Within rev-vdW-DF2, orthorhombic CuGeO3 (remark: other calculations of this phase find no net moment) is found to have a magnetic moment of 0.93 μB per formula unit.

Within r2SCAN, Mg4VO5 (#164) is found to have a magnetic moment of 0.00 μB per formula unit.

Cs2Se2 (#55) was studied in r²SCAN+rVV10, where its total magnetic moment per formula unit equals 0.00 μB.

Within OFR2, MnFeCo2 (#123) is found to have a total magnetic moment of 9.0 μB per formula unit.

Within r2SCAN, RbNi9CuZn8Te2 (I-4m2) (remark: the magnetic order is undecided) is found to have a net moment m per formula unit of 1.14 μ_B.

TaNbMo2Ir4Si4 (#6) was studied in PBE (remark: another spin order may be lower), where its total magnetic moment equals 1.12 μB/formula unit.

CuB2O4 (C2/c) was studied in PBEsol (remark: not the ground state), where its net moment m per formula unit equals 1.00 μ_B.

Within PBE, PbFeO2 (#123) (remark: another spin order may be lower) is found to have a total magnetic moment per formula unit of 3.11 μB.

Within r2SCAN, Ta3CoB4 (Pmmn) (remark: the magnetic order is undecided) is found to have a magnetic moment of 0.00 μB/formula unit.

Gd3YIr6Ga2 (#160) was studied in PBEsol (remark: another spin order may be lower), where its magnetic moment equals 21.05 μB/formula unit.

Within r²SCAN+U+rVV10, RbCdNiCl6 (C2) is found to have a net moment per formula unit of 0.00 μB.

Within r2SCAN, DyRuSi (#129) (remark: 4f moments left out) is found to have a net magnetic moment of 0.00 μB per formula unit.